Calculated properties

Compound  Symmetry  Method  Result
post-titanite CaGe$_2$O$_5$  -  r²SCANh  unit cell volume 344.0 Å³; number of formula units Z 4; volume per atom 10.75 Å³
CoWP  Pnma, no. 62  MACE-MPA-0 (machine-learned potential)  unit cell volume 143.6 Å³; number of atoms in the cell 12
YSc2Ga2N5  I4mm  DFT-PBEsol  unit-cell volume (20 atoms) 228.5 Å³; volume per atom 11.43 Å³
Cs$_2$Cu$_2$SiTe$_4$  Ibam, no. 72  hybrid DFT (HSE06)  unit cell volume 1203 Å³; number of atoms in the cell 36; volume per atom 33.42 Å³
MnInAlS$_4$  I$\bar{4}$, no. 82  DFT (r2SCAN)  conventional cell volume (Z = 2) 325.1 Å³; volume per atom 23.22 Å³
Ga$_3$Al$_2$Sb$_5$  R3m, no. 160  MACE-MPA-0 (machine-learned potential)  unit cell volume (hexagonal axes) 895.5 Å³; number of formula units Z 3
Ba$_4$Cu$_2$Au  C2/m, no. 12  DFT-PBEsol  unit cell volume 510.5 Å³; number of atoms in the cell 14
Ca2ZnGa2Si  P-6m2  DFT (r2SCAN)  volume of the conventional unit cell 131.6 Å³; number of formula units Z 1; volume per atom 21.94 Å³
Nb$_2$OTe$_2$  P2/m, no. 10  r²SCAN+rVV10  cell volume 1818 Å³; number of formula units Z 16
K$_2$Sc$_2$HfS$_6$  C2/m, no. 12  DFT (r2SCAN)  cell volume V (22 atoms) 543.2 Å³
ZrNb2Al  P4/mmm  MS0  unit cell volume (Z = 1) 73.85 Å³
PaFeSn  F-43m  DFT (r2SCAN)  cell volume (12 atoms) 262.7 Å³; volume per atom 21.89 Å³
Pr$_2$TaNbO$_8$  C2, no. 5  hybrid DFT (HSE06)  cell volume V 325.0 Å³; number of formula units Z 2
LaLuSe$_3$  Cmcm, no. 63  r²SCAN+rVV10  volume of the conventional unit cell 530.0 Å³; number of formula units Z 4
Ru$_2$Ga  P6$_3$/mmc, no. 194  DFT-PBEsol  volume of the unit cell 82.52 Å³; number of formula units Z 2
NbRu$_5$Al$_4$  P4/mmm, no. 123  BEEF-vdW  unit cell volume (10 atoms) 141.8 Å³; volume per atom 14.18 Å³